DFT results

[r2SCAN meta-GGA] MgIrGe (P-62m): ħω_p = 4.40 eV, rms Fermi velocity ⟨v_F²⟩^(1/2) = 6.85 ×10⁵ m/s, ρλ = 18.5 ×10⁻¹⁶ Ω m², smallest principal plasma frequency = 3.52 eV, largest principal plasma frequency = 5.76 eV, ρλ product along the best axis = 11.0 ×10⁻¹⁶ Ω m²
[HSE06 hybrid DFT] cubic Na3PSe4: computed band-gap energy = 2.09 eV
[r2SCAN shifted to the HSE06 gap+SOC] Cs2Pb2ICl5 (Amm2): static index of refraction (electronic only) = 2.04, electronic dielectric constant = 4.17, refractive index at 589 nm = 2.19, static electronic birefringence = 0.209, Δn at 589 nm = 0.293, energy at which direct absorption first reaches 1 per micrometre = 1.67 eV
[r2SCAN+rVV10] W2RuPd2Si4 (P3m1): mean atomic volume = 16.3 A^3/atom
[r2SCAN meta-GGA] amorphous silicon aluminum zirconium oxide (Al/(Si+Al+Zr) = 0.19, Zr/(Si+Al+Zr) = 0.13) (remark: a learned potential made the glass): static k value = 5.320
[r2SCAN meta-GGA] Cr2MnAl (P4mm): magnetic moment on the manganese atom = 3.22 Bohr magnetons, magnetic moment on the aluminum atom = -0.08 Bohr magnetons
[r2SCAN+rVV10] C10H10Cu2O12 (P21/c): electron occupation of the 2p subshell per oxygen atom = 4.8, oxygen 2p band centre (filled states only, valence band top at zero) = -4.16 eV
[rev-vdW-DF2] BiTeSe4 (P2/m): heat of formation = -0.08 eV per atom
[PET-OMat-S (machine-learned potential)] Cd5S2Se3 (R3m), -1% biaxial strain in the (0001) plane: lowest zone-centre optic mode frequency (negative when imaginary) = 25.63 cm⁻¹
[r2SCAN+U+rVV10 shifted to the HSE06 gap] RbAgCoCl6 (C2): static index of refraction (electronic only) = 2.13, electronic dielectric constant = 4.53, refractive index at 589 nm = 2.88, static electronic birefringence = 0.212, Δn at 589 nm = 1.102, energy at which direct absorption first reaches 1 per micrometre = 1.59 eV
[rVV10] MnTe2 (P-3m1), atomically thin sheet, 2 ML: cleaving energy = 0.54 J m-2
[HSE06+SOC] Na2C6O4Br2·4H2O (P-1), hole transport: max. power factor/τ (T = 300 K) = 15 ×10¹⁰ W/(m K² s), max. power factor/τ (T = 600 K) = 14 ×10¹⁰ W/(m K² s), max. power factor/τ (T = 900 K) = 13 ×10¹⁰ W/(m K² s)
[r2SCAN meta-GGA] Cs3Ca2H7 (I4/mmm): mean Bader atomic volume of cesium = 39.0 Å3, mean Bader atomic volume of calcium = 14.6 Å3, mean Bader atomic volume of hydrogen = 16.2 Å3
[r2SCAN meta-GGA] NaCuZr2F11 (P-1), (010) facet, top layer a half layer of CuF2, then F: E_surf = 0.46 J m-2
[r2SCAN meta-GGA] BaPdCuSb2 (P4/nmm): bulk modulus K = 70 GPa
[r2SCAN meta-GGA] Li2PtCu (Fm-3m), (111) surface: E_surf = 1.15 J m-2
[DFT (PBEsol)] Nb10CoRh (C2/m), +3% equibiaxial strain in (100) (remark: without LO-TO splitting): top zone-centre optical mode = 248 cm⁻¹
[r2SCAN+rVV10 with HSE06 band edges] Ag2CdSnSe3S (Cm), Se vacancy, site 2a at 0.63 0 0.23, in the growth that favours it most (remark: further charges may be stable): defect formation energy at mid-gap = 1.69 eV
[r2SCAN meta-GGA] CaZrRuO6 (P-31c): bulk modulus K = 107 GPa
[r2SCAN+rVV10] SrInAs (Pnma): elastic constant C11 = 68.5 GPa, elastic constant C12 = 24.1 GPa, elastic constant C13 = 25.3 GPa, elastic constant C22 = 79.7 GPa, elastic constant C23 = 38.0 GPa, elastic constant C33 = 69.7 GPa
[r2SCAN meta-GGA] Heusler Co2HfGa: magnetization M = 0.00 Bohr magnetons per atom [experiment: saturation moment per atom 0.135 μB (at 4.2 or 5 K)]
[r2SCAN meta-GGA] Pd5Sn3 (Cmmm): bare intraband plasma frequency ħω_p = 5.59 eV, smallest principal value of unscreened ħω_p = 4.86 eV, lowest plasmon energy = 12.88 eV, −ε′/ε″ (633 nm) = 0.31, fraction of incident sunlight absorbed by an opaque specimen = 38 %, VLT (10 nm film) = 31 %
[r2SCAN+rVV10] CuNbCO5 (C2/m): magnetization M = 0.00 Bohr magnetons per atom
[HSE06 hybrid DFT] m-HfO2, La_Hf–Sr_Hf (remark: the host may rearrange around La_Hf–Sr_Hf(0); the host may rearrange around Sr_Hf(0)): pairing energy ((La_Hf–Sr_Hf)× formed from La_Hf× + Sr_Hf×, positive = bound) = 0.72 eV